Formula, Symmetry, Functional, Result
Ca12As5N2, C2/m, r2SCAN+rVV10, NN Ca–N separation 2.42 Å; NN Ca–As separation 2.95 Å
AgCrO2, P2/c, r2SCAN+U, NN Cr–O separation 1.99 Å; NN Ag–O separation 2.10 Å
La2AgGa3Al4, P-4m2, DFT-r2SCAN, NN Ga–Al separation 2.52 Å; NN Ag–Al separation 2.60 Å; NN La–Ga separation 3.32 Å
C11H9NO2, P-1, r2SCAN+rVV10, NN C–H separation 1.08 Å; NN C–O separation 1.21 Å; NN C–N separation 1.30 Å; nearest-neighbour C–C distance 1.35 Å
C7H6OS, P-1, r2SCAN+rVV10, NN C–H separation 1.08 Å; NN C–O separation 1.22 Å; nearest-neighbour C–C distance 1.38 Å; NN C–S separation 1.71 Å
SrIr6SiSb3, P-6m2, DFT-r2SCAN, NN Ir–Si separation 2.43 Å; NN Ir–Sb separation 2.61 Å; NN Sr–Sb separation 3.18 Å
Mg2Ga2Sn, P4/mbm, DFT-r2SCAN, nearest-neighbour Ga–Ga distance 2.63 Å; NN Mg–Ga separation 2.79 Å; nearest-neighbour Sn–Sn distance 3.20 Å
Ba5Ru2O10, C222_1, DFT-r2SCAN, NN Ru–O separation 1.89 Å; NN Ba–O separation 2.51 Å
K2TlNpF8, I-4m2, DFT-r2SCAN, NN Np–F separation 2.20 Å; NN K–F separation 2.72 Å; NN Tl–F separation 2.75 Å
CePdIn2, Cmcm, DFT-r2SCAN, NN Pd–In separation 2.80 Å; NN Ce–Pd separation 3.03 Å
Ba2ZnBi5, I4mm, r2SCAN+rVV10, NN Zn–Bi separation 2.85 Å; NN Ba–Bi separation 3.63 Å
Y3Mg3PtCuGa, P-6, DFT-r2SCAN, NN Mg–Cu separation 2.69 Å; NN Mg–Ga separation 2.91 Å; NN Mg–Pt separation 2.94 Å; NN Y–Pt separation 2.95 Å
Ba7BiSb2O2, I4/mmm, r2SCAN+rVV10, NN Ba–O separation 2.67 Å; NN Ba–Sb separation 3.47 Å; NN Ba–Bi separation 3.77 Å
Sc2GaSb, Cmcm, DFT-r2SCAN, nearest-neighbour Ga–Ga distance 2.61 Å; NN Sc–Sb separation 2.84 Å
C8H8CuF6N4Sb, P-1, r2SCAN+rVV10, NN C–H separation 1.08 Å; NN C–N separation 1.33 Å; NN Sb–F separation 1.89 Å; NN Cu–N separation 1.91 Å
CsTmMnTe3, Cmcm, r2SCAN+rVV10, NN Mn–Te separation 2.68 Å; NN Tm–Te separation 3.05 Å; NN Cs–Te separation 3.81 Å
V3Mo6Cr2, C2/m, DFT-r2SCAN, nearest-neighbour Cr–Cr distance 2.50 Å; NN V–Mo separation 2.60 Å; nearest-neighbour Mo–Mo distance 2.65 Å
La2YAgS5, Cmc21, DFT-r2SCAN, NN Ag–S separation 2.43 Å; NN Y–S separation 2.63 Å; NN La–S separation 2.93 Å
ZrAu3Zn, C2/m, DFT-r2SCAN, NN Au–Zn separation 2.71 Å; NN Zr–Au separation 2.85 Å
KReF8, P4/nmm, DFT-r2SCAN, NN Re–F separation 1.89 Å; NN K–F separation 2.86 Å
ZnFeSnO4, Imma, r2SCAN+U, NN Zn–O separation 1.98 Å; NN Sn–O separation 2.04 Å; NN Fe–O separation 2.12 Å
Gd3YV4O16, C222, DFT-r2SCAN, NN V–O separation 1.71 Å; NN Y–O separation 2.31 Å; NN Gd–O separation 2.33 Å
La3YO6, R-3, DFT-r2SCAN, NN Y–O separation 2.27 Å; NN La–O separation 2.37 Å
Y2PdPtIn4, Amm2, DFT-r2SCAN, NN Pd–In separation 2.74 Å; NN Pt–In separation 2.76 Å; NN Y–Pd separation 2.99 Å; NN Y–Pt separation 3.01 Å
Mg14AgAl, P4/mmm, DFT-r2SCAN, NN Mg–Ag separation 3.01 Å; nearest-neighbour Mg–Mg distance 3.02 Å; NN Mg–Al separation 3.03 Å
CaMgIn, P4/nmm, DFT-r2SCAN, NN Mg–In separation 3.02 Å; NN Ca–In separation 3.30 Å
AcHCl2, P21/m, DFT-r2SCAN, NN Ac–H separation 2.47 Å; NN H–Cl separation 2.83 Å; NN Ac–Cl separation 3.02 Å
Y4SnGeC, Cmcm, DFT-r2SCAN, NN Y–C separation 2.37 Å; NN Y–Ge separation 3.06 Å; NN Y–Sn separation 3.08 Å
Cs2Hg3Se4, Ibam, r2SCAN+rVV10, NN Hg–Se separation 2.48 Å; NN Cs–Se separation 3.64 Å
Ni(SO4)2, C2/m, r2SCAN+U+rVV10, NN S–O separation 1.42 Å; NN Ni–O separation 1.90 Å
Pd4PtZn3, Pmmm, DFT-r2SCAN, NN Pd–Zn separation 2.59 Å; NN Pd–Pt separation 2.67 Å
La2GaP, Cmcm, r2SCAN+rVV10, nearest-neighbour Ga–Ga distance 2.61 Å; NN La–P separation 2.95 Å